{"formula": "W2Se3Te", "sg": "No. 187", "xc": "r²SCAN+D3(BJ)", "elastic constant C33 [GPa]": 52.02, "elastic constant C44 [GPa]": 17.68, "Poisson's ratio ν_H in the Hill approximation": 0.199}
{"formula": "ScHS", "sg": "No. 187", "xc": "r²SCAN+rVV10", "volume per atom [Å³/atom]": 12}
{"formula": "Ag2CdSnSe3S", "sg": "No. 8", "case": "holes", "xc": "HSE06 + spin-orbit coupling", "thermoelectric power (TEP) at 600 K with doping of 1e+18 per cubic centimetre [μV K⁻¹]": 596, "thermoelectric power (TEP) at 600 K with doping of 1e+19 per cubic centimetre [μV K⁻¹]": 402, "thermoelectric power (TEP) at 600 K with doping of 1e+20 per cubic centimetre [μV K⁻¹]": 227, "thermoelectric power (TEP) at 600 K with doping of 1e+21 per cubic centimetre [μV K⁻¹]": 114}
{"formula": "CuNi2Ti3(PO4)6", "sg": "No. 1", "xc": "r²SCAN+U", "rigidity modulus [GPa]": 52.0, "E-modulus [GPa]": 139, "Poisson's ratio σ": 0.33, "calculated density [g/cm3]": 3.46, "bulk modulus [GPa]": 138, "universal anisotropic index": 0.82}
{"formula": "Sc2Ir5GaB2", "sg": "No. 127", "xc": "r²SCAN", "Bader partial charge averaged over Sc sites [e]": 1.68, "Bader partial charge averaged over Ir sites [e]": -0.84, "Bader partial charge averaged over Ga sites [e]": 0.68, "Bader partial charge averaged over B sites [e]": 0.08}
{"formula": "C3GeSi10", "sg": "No. 160", "xc": "r²SCAN", "calculated density [g/cm3]": 2.888, "average nearest-neighbor distance [angstrom]": 2.084, "unit-cell parameter a [angstrom]": 3.513, "c lattice constant [angstrom]": 62.88, "mean distance d_avg of the 4 nearest atoms from the C site [angstrom]": 2.014}
{"formula": "Sr2CAs2ClBr", "sg": "No. 8", "case": "uniaxial strain ε = -1% along [010]", "xc": "r²SCAN", "lowest q = 0 optical phonon frequency ν_opt (minus sign if imaginary) [1/cm]": 38.71}
{"formula": "Pb3O4", "sg": "No. 55", "case": "uniaxial strain ε = +4.5% along [010]", "xc": "AK13", "theoretical band gap [eV]": 1.6, "experimental value": "unstrained Pb3O4 (red lead, P42/mbc): band gap = 2.25 eV"}
{"formula": "BiSbSe3", "sg": "No. 11", "xc": "HSE", "unit-cell parameter a [angstrom]": 7.188, "unit-cell parameter b [angstrom]": 4.069, "c lattice constant [angstrom]": 10.85, "calculated density [g/cm3]": 6.029, "average nearest-neighbor distance [angstrom]": 2.736, "β angle of the conventional unit cell [°]": 99.83}
{"formula": "MoZn7 (100) surface", "sg": "No. 225", "case": "terminated by half a plane of Zn, with MoZn3 beneath", "xc": "r²SCAN", "work function φ [eV]": 4.3}
{"formula": "HfWSe4", "sg": "No. 10", "case": "ε_biax = +2.25% in the (001) plane", "xc": "r²SCAN+rVV10", "unit-cell parameter a [angstrom]": 6.265, "unit-cell parameter b [angstrom]": 3.608, "c lattice constant [angstrom]": 6.148, "calculated density [g/cm3]": 8.103, "average nearest-neighbor distance [angstrom]": 2.592, "shortest Hf–X distance (X in the first shell) [angstrom]": 2.653}
{"formula": "Ca3Pt7Si4", "sg": "No. 12", "xc": "r²SCAN", "L*": 75, "a*": 3, "color parameter b*": 0.00, "C* value in CIELAB color space": 3}
{"formula": "C27H29NO6S", "sg": "No. 1", "xc": "r²SCAN+rVV10", "⟨V_Bader⟩(C) [Å3]": 9.8, "⟨V_Bader⟩(H) [Å3]": 6.4, "⟨V_Bader⟩(O) [Å3]": 15.1, "⟨V_Bader⟩(N) [Å3]": 13.3, "⟨V_Bader⟩(S) [Å3]": 6.8}
{"formula": "P4S10", "sg": "No. 2", "xc": "r²SCAN+rVV10", "volume per atom [Å³/atom]": 25}
{"formula": "crystalline TaAlN2 on top of Al2O3, with 2 interfacial O atoms per nm²", "xc": "r²SCAN with HSE06 band edges", "remark": "a learned potential made the glass; doubtful", "p-type SBH [eV]": 4.149}
{"formula": "AgCrS2", "sg": "No. 160", "xc": "r²SCAN", "remark": "has imaginary modes", "phonon ω_min (imaginary modes negative) [1/cm]": -13, "ω_max [1/cm]": 390, "frequency of the uppermost LO branch as q → 0 [1/cm]": 388}